Simulation summary

Task: estimate the rVV10 result for In4SeS3 (Cm) (+1% biaxial strain in the (100) plane, other dimensions held).
Answer: minimum optical phonon frequency ω_min at the Γ point (imaginary modes negative) 42.50 cm⁻¹